When the Ti-Rh compound Ti3Rh5 in Pbam is calculated with r2SCAN (remark: metallic, and in good metals electrons carry most of the heat), the bulk-to-shear modulus ratio is 2.96, the longitudinal sound velocity vL is 5.85 km s⁻¹, the transverse elastic wave velocity vt is 2.82 km s⁻¹, the mean sound velocity vm is 3.17 km s⁻¹, the θ_Debye is 389 K and the minimum phonon thermal conductivity is 1.1 W/m·K.

When the potassium copper iron fluoride K2Cu3FeF12 in P1 is calculated with r2SCAN+U, the potassium 3p occupation number per atom is 6.0, the centre of gravity of the occupied K 3p states with respect to the top of the valence band is -11.20 eV, the copper 3d occupation number per atom is 8.9, the centre of gravity of the occupied Cu 3d states with respect to the top of the valence band is -3.64 eV, the iron 3d occupation number per atom is 5.5 and the centre of gravity of the occupied Fe 3d states with respect to the top of the valence band is -5.73 eV.

We ran r2SCAN+U on CaVF6 in P-1 and found that its shear modulus is 14.6 GPa, its elastic modulus (E) is 27.7 GPa, its lateral contraction ratio ν is -0.05, its crystallographic density Dx is 2.83 g/cm^3, its bulk modulus is 5.1 GPa and its AU is 8.2.

We ran r2SCAN on the Ta-Cu-Ga-Al compound TaCuGaAl in Pmmm and found that its tantalum 5d occupation number per atom is 4.5, its EF-referenced center of mass of the occupied Ta 5d partial DOS is -2.72 eV, its copper 3d occupation number per atom is 9.7, its EF-referenced center of mass of the occupied Cu 3d partial DOS is -3.60 eV, its gallium 4s occupation number per atom is 1.0 and its EF-referenced center of mass of the occupied Ga 4s partial DOS is -7.70 eV.

We ran r2SCAN+rVV10 on the zinc beryllium telluride ZnBeTe2 in I-42d and found that its phonon free energy at 50 K is 37 meV atom⁻¹, its phonon free energy at 100 K is 32 meV atom⁻¹, its phonon free energy at 200 K is 13 meV atom⁻¹, its phonon free energy at 298 K is -17 meV atom⁻¹, its phonon free energy at 600 K is -149 meV atom⁻¹ and its phonon free energy at 1000 K is -383 meV atom⁻¹.

We ran r2SCAN+rVV10 shifted to the HSE06 gap on the cesium bismuth oxide Cs3BiO3 in P2_13 and found that its direct-transition absorption onset at α = 10 × 10⁴ cm⁻¹ is 4.37 eV, its direct optical absorption coefficient α at λ = 589 nm is 0.00 per μm and its photovoltaic efficiency limit of a 0.5 μm film from direct optical transitions is 0.0 %.

We ran r2SCAN+rVV10 on C16H22Br6F2N2Sn in P-1 and found that its fluorine 2p occupation number per atom is 5.3 and its centre of gravity of the occupied F 2p states with respect to the top of the valence band is -5.37 eV.

When WMo3 in P4/mmm is calculated with r2SCAN, the average Bader charge of W is -0.10 e and the average Bader charge of Mo is 0.03 e.

When Hg2 In5 K8 Te16 V1 in P-42m is calculated with HSE06, the computed band gap is 1.16 eV.

When the barium palladium zinc germanide BaPdZnGe2 in I-4m2 is calculated with r2SCAN, the germanium 4s occupation number per atom is 1.6, the EF-referenced center of mass of the occupied Ge 4s partial DOS is -8.41 eV, the germanium 4p occupation number per atom is 3.4 and the EF-referenced center of mass of the occupied Ge 4p partial DOS is -2.60 eV.

When the Y-Cr-Bi compound Y6CrBi2 in P-62m is calculated with r2SCAN+rVV10, the bismuth 6p occupation number per atom is 3.9 and the EF-referenced center of mass of the occupied Bi 6p partial DOS is -3.01 eV.

We ran r2SCAN+rVV10 on Pm-3m ThTe(110) on F-43m BN(110) (remark: this method failed a lab check: work of separation) and found that its ideal work of separation is 1.32 J/m^2.

We ran HSE06 + spin-orbit coupling on electron transport in zirconium iron palladium antimonide Zr2FePdSb2 in I-42d and found that its thermopower S with 1e+18 carriers/cm³ at room temperature is -525 μV/K, its thermopower S with 1e+19 carriers/cm³ at room temperature is -329 μV/K, its thermopower S with 1e+20 carriers/cm³ at room temperature is -151 μV/K and its thermopower S with 1e+21 carriers/cm³ at room temperature is -48 μV/K.

When the barium platinum silicide Ba2PtSi in P2_1/m is calculated with r2SCAN, the bare conduction-electron plasma energy Ep is 1.89 eV, the lowest bare plasma energy over all polarisations is 1.10 eV, the lowest plasmon frequency is 8.83 eV, the solar absorptivity of the opaque material is 57 %, the daylight transmittance of a 10 nm film is 39 % and the width of the energy range where the principal components of Re ε differ in sign is 0.00 eV.

We ran r2SCAN+rVV10 on the praseodymium osmium iodide Pr3OsI3 in P2_1/m and found that its elastic constant C44 is 13.3 GPa, its elastic constant C55 is 11.8 GPa, its elastic constant C66 is 19.4 GPa, its elastic constant C15 is -2.5 GPa, its elastic constant C25 is 0.1 GPa and its elastic constant C35 is -2.3 GPa.

When the cadmium platinum rhodium oxide CdPtRh2O6 in Cmmm is calculated with r2SCAN, the total DOS at the Fermi energy calculated with SOC is 0.41 per eV per atom.

We ran r2SCAN on the (100) face of perovskite gadolinium manganite (remark: on (100), O next to Gd, H to Gd and O) and found that its ΔE‡(H2O* dissociation, this run's XC functional) is 0.06 eV and its energy of the H2O splitting transition state in the functional used for this attempt is -0.97 eV.

We ran r2SCAN on B2 C3 Hf3 Ti1 in P3m1 and found that its formation energy from the elements is -1.03 eV/atom.

When the Ir-Al compound Ir4Al in I4/m is calculated with r2SCAN, the reflectivity at 450 nm is 67 %, the reflectivity at 550 nm is 67 %, the reflectivity at 633 nm is 67 % and the reflectivity at 650 nm is 68 %.

When the silver indium aluminum selenide Ag2InAlSe4 in I-4 is calculated with r2SCAN+rVV10, the silver 4d occupation number per atom is 9.9, the centre of gravity of the occupied Ag 4d states with respect to the top of the valence band is -3.06 eV, the indium 5s occupation number per atom is 1.0, the centre of gravity of the occupied In 5s states with respect to the top of the valence band is -6.25 eV, the indium 5p occupation number per atom is 1.6 and the aluminum 3p occupation number per atom is 1.6.

When I41/amd YSi2(001) on P4132 Ta3Al2C(110) is calculated with r2SCAN+rVV10, the ideal work of separation is 3.39 J/m^2, the shortest nearest-neighbour distance across the interface is 2.44 angstrom and the work function of YSi2 minus that of Ta3Al2C is 0.51 eV.

We ran r2SCAN on the barium strontium oxide Ba2SrO3 in Immm and found that its lowest ω_opt(Γ) (< 0 if imaginary) is 73.49 cm^-1, its relative permittivity εr (electronic contribution, averaged over directions) is 3.794 and its polarization-averaged long-wavelength refractive index is 1.948.

We ran HSE06 + spin-orbit coupling on electrons in BaSn2 in P-3m1 and found that its highest power factor normalised by the relaxation time at room temperature is 23 ×10¹⁰ W/(m K² s), its highest power factor normalised by the relaxation time at 600 K is 66 ×10¹⁰ W/(m K² s) and its highest power factor normalised by the relaxation time at 900 K is 110 ×10¹⁰ W/(m K² s).

When Ge1 Sc4 Si3 in Cm is calculated with PBEsol, the volume per atom is 17.9 Å³/atom.

When the barium mercury palladium oxide Ba2Hg3Pd7O14 in C2/m is calculated with r2SCAN, the g(EF) is 0.12 per eV per atom.

When NaBaP in P-62m is calculated with r2SCAN+rVV10 and r2SCAN, the band center of the strongest IR absorption is 167 cm^-1, the integrated intensity of the strongest infrared absorption band is 394 km/mol, the sum of infrared (IR) band intensities is 1353 km/mol and the maximum polar-mode LO frequency ωLO is 262 cm^-1.

When the Y-Sc-Zr compound Y2Sc5Zr in Pbam is calculated with r2SCAN, the g(EF) is 1.29 per eV per atom.

We ran HSE06 + spin-orbit coupling on Ge0.96875Si0.03125/Si, (001) orientation, at the in-plane lattice constant of Si and found that its conduction band lineup (Si measured from Ge0.96875Si0.03125) is -0.375 eV, its valence band lineup (Ge0.96875Si0.03125 measured from Si) is 1.016 eV, its computed band gap of Ge0.96875Si0.03125 is 0.483 eV and its computed band gap of Si is 1.123 eV.

We ran r2SCAN on the Sc-Mg-Ir-Zn compound Sc4MgIr2Zn in R-3m (remark: metallic, and in good metals electrons carry most of the heat) and found that its bulk-to-shear modulus ratio is 2.92, its longitudinal sound velocity vL is 4.75 km s⁻¹, its transverse elastic wave velocity vt is 2.30 km s⁻¹, its mean sound velocity vm is 2.59 km s⁻¹, its θ_Debye is 294 K and its minimum phonon thermal conductivity is 0.76 W/m·K.

We ran HSE06 on Cd1 Cu2 O4 Si1 in C2/m and found that its electron effective mass is 0.49 m_0.

We ran r2SCAN+rVV10 on the bismuth tin selenide Bi2Sn3Se6 in R-3m and found that its average Bader charge of Bi is 1.08 e, its average Bader charge of Sn is 0.93 e and its average Bader charge of Se is -0.83 e.

We ran r2SCAN on Pd4Se in P-421c (at 300 K) (remark: metallic, and in good metals electrons carry most of the heat; the lattice part leaves out scattering by electrons, so may be too high) and found that its κel at room temperature from the Wiedemann–Franz relation is 14 W/m·K, its κL ∥ a (within one 100 nm grain) is 1.4 W/m·K, its lattice contribution to the thermal conductivity along b within one grain of size 100 nm is 1.4 W/m·K and its lattice thermal conductivity along the c axis within a single 100 nm grain is 1.0 W/m·K.